| Formula | Space group | Theory | Result |
|---|---|---|---|
| Sr6In2O | Fm-3m | r2SCAN | electric field gradient Vzz at Sr -0.14 ×10²¹ V/m²; EFG asymmetry parameter η at the Sr site 0.00; absolute value of eQV_zz/h at the strontium nucleus 1.01 MHz; highest Sr NQR frequency 0.168 MHz; electric field gradient Vzz at In 0.00 ×10²¹ V/m²; electric field gradient Vzz at O 0.00 ×10²¹ V/m² |
| Ca2 Mg1 Y1 | P4mm, No. 99 | r2SCAN | electric field gradient Vzz at Y 2.19 ×10²¹ V/m²; EFG asymmetry parameter η at the Y site 0.22; electric field gradient Vzz at Mg 0.44 ×10²¹ V/m²; EFG asymmetry parameter η at the Mg site 0.39; absolute value of eQV_zz/h at the magnesium nucleus 2.13 MHz; highest Mg NQR frequency 0.623 MHz |
| Zn2Ga4Al5 | P-1 | r2SCAN | electric field gradient Vzz at Zn -2.37 ×10²¹ V/m²; EFG asymmetry parameter η at the Zn site 0.54; absolute value of eQV_zz/h at the zinc nucleus 7.00 MHz; highest Zn NQR frequency 2.00 MHz |
| C24H34N2O12 | P-1, No. 2 | r2SCAN+rVV10 | electric field gradient Vzz at N 2.37 ×10²¹ V/m²; EFG asymmetry parameter η at the N site 0.63; absolute value of eQV_zz/h at the nitrogen nucleus 1.17 MHz; highest N NQR frequency 1.06 MHz |
| Pd6AgAs | C2/m | r2SCAN | electric field gradient Vzz at Ag -2.27 ×10²¹ V/m²; EFG asymmetry parameter η at the Ag site 0.55; electric field gradient Vzz at As -7.55 ×10²¹ V/m²; EFG asymmetry parameter η at the As site 0.30; absolute value of eQV_zz/h at the arsenic nucleus 56.8 MHz; highest As NQR frequency 28.8 MHz |
| Rb2BeHfSe4 | Fddd | r2SCAN+rVV10 | electric field gradient Vzz at Se 11.9 ×10²¹ V/m²; EFG asymmetry parameter η at the Se site 0.31 |
| Au8 Y1 Zn2 | C2/m, No. 12 | r2SCAN | electric field gradient Vzz at Y -2.15 ×10²¹ V/m²; EFG asymmetry parameter η at the Y site 0.21; electric field gradient Vzz at Zn 2.26 ×10²¹ V/m²; EFG asymmetry parameter η at the Zn site 0.17; absolute value of eQV_zz/h at the zinc nucleus 6.66 MHz; highest Zn NQR frequency 1.99 MHz |
| Ca5 In2 Sn1 | I4/mcm, No. 140 | r2SCAN | electric field gradient Vzz at In 7.57 ×10²¹ V/m²; EFG asymmetry parameter η at the In site 0.77; absolute value of eQV_zz/h at the indium nucleus 141 MHz; highest In NQR frequency 22.4 MHz; electric field gradient Vzz at Sn -1.66 ×10²¹ V/m²; EFG asymmetry parameter η at the Sn site 0.00 |
| Ni3 Pd4 Ta2 | C2/m, No. 12 | r2SCAN | electric field gradient Vzz at Ta 5.36 ×10²¹ V/m²; EFG asymmetry parameter η at the Ta site 0.47; absolute value of eQV_zz/h at the tantalum nucleus 411 MHz; highest Ta NQR frequency 85.9 MHz |
| Cl1 Ni1 O3 Sr2 | P4/nmm, No. 129 | r2SCAN+U | electric field gradient Vzz at Ni 0.86 ×10²¹ V/m²; EFG asymmetry parameter η at the Ni site 0.00; absolute value of eQV_zz/h at the nickel nucleus 3.37 MHz; highest Ni NQR frequency 1.68 MHz; electric field gradient Vzz at Cl 0.57 ×10²¹ V/m²; EFG asymmetry parameter η at the Cl site 0.00 |
| Ce1 I2 O1 | R3m, No. 160 | r2SCAN+rVV10 | electric field gradient Vzz at O -2.06 ×10²¹ V/m²; EFG asymmetry parameter η at the O site 0.00; absolute value of eQV_zz/h at the oxygen nucleus 1.28 MHz; highest O NQR frequency 0.383 MHz |
| Hf5Rh6Pd | Immm | r2SCAN | electric field gradient Vzz at Pd -4.12 ×10²¹ V/m²; EFG asymmetry parameter η at the Pd site 0.94; absolute value of eQV_zz/h at the palladium nucleus 65.7 MHz; highest Pd NQR frequency 17.6 MHz |
| C26H20B2F8N8Pd | P-1, No. 2 | r2SCAN+rVV10 | electric field gradient Vzz at B -0.172 ×10²¹ V/m²; EFG asymmetry parameter η at the B site 0.82; absolute value of eQV_zz/h at the boron nucleus 0.169 MHz; highest B NQR frequency 0.093 MHz |
| Al5 Mg1 Rh6 | Immm, No. 71 | r2SCAN | electric field gradient Vzz at Mg -0.08 ×10²¹ V/m²; EFG asymmetry parameter η at the Mg site 0.55; absolute value of eQV_zz/h at the magnesium nucleus 0.373 MHz; highest Mg NQR frequency 0.106 MHz |
| Na3AgU2Se6 | C2/m | r2SCAN+rVV10 | electric field gradient Vzz at Ag 1.91 ×10²¹ V/m²; EFG asymmetry parameter η at the Ag site 0.02 |
| Pd1 Ti2 Zn3 | Cmmm, No. 65 | r2SCAN | electric field gradient Vzz at Pd 2.76 ×10²¹ V/m²; EFG asymmetry parameter η at the Pd site 0.63; absolute value of eQV_zz/h at the palladium nucleus 44.1 MHz; highest Pd NQR frequency 12.4 MHz |
| Mg2 Y1 | Pnma, No. 62 | r2SCAN | electric field gradient Vzz at Y -2.43 ×10²¹ V/m²; EFG asymmetry parameter η at the Y site 0.74 |
| C10H10O5Pb | P-1, No. 2 | r2SCAN+rVV10 | electric field gradient Vzz at Pb -8.53 ×10²¹ V/m²; EFG asymmetry parameter η at the Pb site 0.08 |
| Fe1 Ga8 Lu2 | P4/mmm, No. 123 | r2SCAN | electric field gradient Vzz at Lu -1.59 ×10²¹ V/m²; EFG asymmetry parameter η at the Lu site 0.00; absolute value of eQV_zz/h at the lutetium nucleus 134 MHz; highest Lu NQR frequency 28.7 MHz; electric field gradient Vzz at Fe 1.39 ×10²¹ V/m²; EFG asymmetry parameter η at the Fe site 0.00 |
| Mn1 Rb2 Se4 Zr1 | Fddd, No. 70 | r2SCAN+rVV10 | electric field gradient Vzz at Rb 2.28 ×10²¹ V/m²; EFG asymmetry parameter η at the Rb site 0.15; absolute value of eQV_zz/h at the rubidium nucleus 7.35 MHz; highest Rb NQR frequency 3.69 MHz; electric field gradient Vzz at Mn -3.11 ×10²¹ V/m²; EFG asymmetry parameter η at the Mn site 0.10 |
| Mg1 Ti2 Zr1 | P4mm, No. 99 | r2SCAN | electric field gradient Vzz at Mg -1.45 ×10²¹ V/m²; EFG asymmetry parameter η at the Mg site 0.00; absolute value of eQV_zz/h at the magnesium nucleus 6.96 MHz; highest Mg NQR frequency 2.09 MHz; electric field gradient Vzz at Zr -6.69 ×10²¹ V/m²; EFG asymmetry parameter η at the Zr site 0.00 |
| TlMnScBr6 | P-31c | r2SCAN+U+rVV10 | electric field gradient Vzz at Sc -0.188 ×10²¹ V/m²; EFG asymmetry parameter η at the Sc site 0.00; absolute value of eQV_zz/h at the scandium nucleus 1.00 MHz; highest Sc NQR frequency 0.215 MHz; electric field gradient Vzz at Br -12.9 ×10²¹ V/m²; EFG asymmetry parameter η at the Br site 0.21 |
| V(BF4)2 | C2/c | r2SCAN+U | electric field gradient Vzz at V 0.41 ×10²¹ V/m²; EFG asymmetry parameter η at the V site 0.38; absolute value of eQV_zz/h at the vanadium nucleus 0.521 MHz; highest V NQR frequency 0.110 MHz; electric field gradient Vzz at B -0.77 ×10²¹ V/m²; EFG asymmetry parameter η at the B site 0.26 |
| Ba1 Co2 F8 Sb1 | P-1, No. 2 | r2SCAN+U | electric field gradient Vzz at Ba 13.5 ×10²¹ V/m²; EFG asymmetry parameter η at the Ba site 0.92; absolute value of eQV_zz/h at the barium nucleus 77.3 MHz; highest Ba NQR frequency 43.7 MHz; electric field gradient Vzz at Co 4.43 ×10²¹ V/m²; EFG asymmetry parameter η at the Co site 0.71 |
| WMo2 | Fmmm | r2SCAN | electric field gradient Vzz at W -2.87 ×10²¹ V/m²; EFG asymmetry parameter η at the W site 0.98; electric field gradient Vzz at Mo -0.56 ×10²¹ V/m²; EFG asymmetry parameter η at the Mo site 0.84; absolute value of eQV_zz/h at the molybdenum nucleus 0.300 MHz; highest Mo NQR frequency 0.082 MHz |
| Bi1 Hf1 Ir1 O6 | P-31c, No. 163 | r2SCAN | electric field gradient Vzz at O 8.21 ×10²¹ V/m²; EFG asymmetry parameter η at the O site 0.36; absolute value of eQV_zz/h at the oxygen nucleus 5.08 MHz; highest O NQR frequency 1.49 MHz |
| Hf2 Si2 Zr1 | P4/mbm, No. 127 | r2SCAN | electric field gradient Vzz at Hf 0.36 ×10²¹ V/m²; EFG asymmetry parameter η at the Hf site 0.60; absolute value of eQV_zz/h at the hafnium nucleus 29.2 MHz; highest Hf NQR frequency 6.03 MHz; electric field gradient Vzz at Zr 1.08 ×10²¹ V/m²; EFG asymmetry parameter η at the Zr site 0.00 |
| Cl6 In1 Li2 Rb1 | R-3, No. 148 | r2SCAN+rVV10 | electric field gradient Vzz at Rb -4.21 ×10²¹ V/m²; EFG asymmetry parameter η at the Rb site 0.00; absolute value of eQV_zz/h at the rubidium nucleus 13.6 MHz; highest Rb NQR frequency 6.80 MHz; electric field gradient Vzz at Li 0.006 ×10²¹ V/m²; EFG asymmetry parameter η at the Li site 0.00 |
| Al4 Cr1 Hf1 | Pmma, No. 51 | r2SCAN | electric field gradient Vzz at Hf 16.2 ×10²¹ V/m²; EFG asymmetry parameter η at the Hf site 0.96; absolute value of eQV_zz/h at the hafnium nucleus 1323 MHz; highest Hf NQR frequency 255 MHz; electric field gradient Vzz at Cr -1.06 ×10²¹ V/m²; EFG asymmetry parameter η at the Cr site 0.92 |
| Al1 Si1 Zr2 | Pmmn, No. 59 | r2SCAN | electric field gradient Vzz at Al 0.81 ×10²¹ V/m²; EFG asymmetry parameter η at the Al site 0.78; absolute value of eQV_zz/h at the aluminum nucleus 2.86 MHz; highest Al NQR frequency 0.785 MHz; electric field gradient Vzz at Si -0.53 ×10²¹ V/m²; EFG asymmetry parameter η at the Si site 0.88 |
| As1 F6 Rb2 | Fm-3m, No. 225 | r2SCAN | electric field gradient Vzz at Rb 0.01 ×10²¹ V/m²; EFG asymmetry parameter η at the Rb site 0.00; absolute value of eQV_zz/h at the rubidium nucleus 0.032 MHz; highest Rb NQR frequency 0.016 MHz; electric field gradient Vzz at As 0.011 ×10²¹ V/m²; EFG asymmetry parameter η at the As site 0.00 |
| I1 In1 O6 Pb1 | P312, No. 149 | r2SCAN | electric field gradient Vzz at Pb -7.42 ×10²¹ V/m²; EFG asymmetry parameter η at the Pb site 0.00; electric field gradient Vzz at In 8.19 ×10²¹ V/m²; EFG asymmetry parameter η at the In site 0.00; absolute value of eQV_zz/h at the indium nucleus 153 MHz; highest In NQR frequency 25.5 MHz |